DFT results

MgV3O6 (space group P1) was studied in r2SCAN+U, where its C45 equals -8.4 GPa, its C46 equals 8.0 GPa and its C56 equals 8.5 GPa.
LaAu6Zn6 (space group Immm) was studied in r²SCAN, where its C11 equals 158 GPa, its C12 equals 86.2 GPa, its C13 equals 73.7 GPa, its C22 equals 199 GPa, its C23 equals 88.6 GPa and its C33 equals 139 GPa.
Sr2MnSbSe5 (space group Cmc21) was studied in r2SCAN+rVV10, where its C44 equals 12.5 GPa, its C55 equals 26.1 GPa and its C66 equals 19.1 GPa.
ScHfCu2 (space group P4/mmm) was studied in r²SCAN, where its C11 equals 153 GPa, its C12 equals 93.9 GPa, its C13 equals 81.4 GPa, its C33 equals 172 GPa, its C44 equals 49.0 GPa and its C66 equals 59.7 GPa.